Computed values

* NiCd (Fd-3m): a learned potential, quasi-harmonic to first order, at constant pressure, on a structure that the potential relaxed and DFT didn't heat capacity at constant pressure at 300 K by a learned potential 49.0 J/(mol K)
* Y$_{2}$WN$_{4}$ (Pnma, #62): a learned potential, quasi-harmonic to first order, at constant pressure, without any electrons' part, on a structure that the potential relaxed and DFT didn't heat capacity at constant pressure at 300 K by a learned potential 131.6 J/(mol K)
* Ni$_{2}$Mn$_{3}$O$_{8}$ (C2/m, #12): a learned potential, quasi-harmonic to first order, at constant pressure, on a structure that the potential relaxed and DFT didn't heat capacity at constant pressure at 300 K by a learned potential 234 J/(mol K)
* NiS (Pm$\bar{3}$m, #221): a learned potential, quasi-harmonic to first order, at constant pressure, without any electrons' part, on a structure that the potential relaxed and DFT didn't heat capacity at constant pressure at 300 K by a learned potential 44.2 J/(mol K) [experiment: NiS (phase not stated): heat capacity = 11.26 cal/(mol K) (298 K)]
* ordered Ge$_{0.625}$Si$_{0.375}$O$_{2}$ (Cmmm, #65): a learned potential, quasi-harmonic to first order, at constant pressure, without any electrons' part, on a structure that the potential relaxed and DFT didn't heat capacity at constant pressure at 300 K by a learned potential 46.5 J/(mol K)
* K$_{2}$Ba$_{2}$Mg$_{7}$Ga$_{4}$F$_{24}$ (Fd$\bar{3}$m, #227): a learned potential, quasi-harmonic to first order, at constant pressure, without any electrons' part, on a structure that the potential relaxed and DFT didn't heat capacity at constant pressure at 300 K by a learned potential 878 J/(mol K)
* Sc$_{5}$SiS$_{4}$ (I4/m, #87): a learned potential, quasi-harmonic to first order, at constant pressure, without any electrons' part, on a structure that the potential relaxed and DFT didn't heat capacity at constant pressure at 300 K by a learned potential 226 J/(mol K)
* T′-La$_{2}$CuO$_{4}$ (I4/mmm, #139): a learned potential, quasi-harmonic to first order, at constant pressure, without any electrons' part, on a structure that the potential relaxed and DFT didn't heat capacity at constant pressure at 300 K by a learned potential 149.8 J/(mol K)
* rock-salt TiC (Fm$\bar{3}$m, #225): a learned potential, quasi-harmonic to first order, at constant pressure, without any electrons' part, on a structure that the potential relaxed and DFT didn't heat capacity at constant pressure at 300 K by a learned potential 33.8 J/(mol K) [experiment: heat capacity = 8.08 cal/(mol K) (298.15 K, low-temperature calorimetry)]
* KNa2Bi (Fm-3m): a learned potential, quasi-harmonic to first order, at constant pressure, on a structure that the potential relaxed and DFT didn't heat capacity at constant pressure at 300 K by a learned potential 104.4 J/(mol K)
* SrCeN2 (R-3m): a learned potential, quasi-harmonic to first order, at constant pressure, on a structure that the potential relaxed and DFT didn't heat capacity at constant pressure at 300 K by a learned potential 89.2 J/(mol K)
* Al2Si2O7 (C2/c): a learned potential, quasi-harmonic to first order, at constant pressure, on a structure that the potential relaxed and DFT didn't heat capacity at constant pressure at 300 K by a learned potential 165 J/(mol K)
* SiB2S3 (Im-3): a learned potential, quasi-harmonic to first order, at constant pressure, without any electrons' part, on a structure that the potential relaxed and DFT didn't heat capacity at constant pressure at 300 K by a learned potential 103.8 J/(mol K)
* BaAg$_{2}$O$_{2}$ (I4$_{1}$/amd, #141): a learned potential, quasi-harmonic to first order, at constant pressure, without any electrons' part, on a structure that the potential relaxed and DFT didn't heat capacity at constant pressure at 300 K by a learned potential 113.5 J/(mol K)
* NaMn$_{3}$AlO$_{8}$ (R$\bar{3}$m, #166): a learned potential, quasi-harmonic to first order, at constant pressure, without any electrons' part, on a structure that the potential relaxed and DFT didn't heat capacity at constant pressure at 300 K by a learned potential 230 J/(mol K)
* PrNi (Cmcm): a learned potential, quasi-harmonic to first order, at constant pressure, on a structure that the potential relaxed and DFT didn't heat capacity at constant pressure at 300 K by a learned potential 49.4 J/(mol K)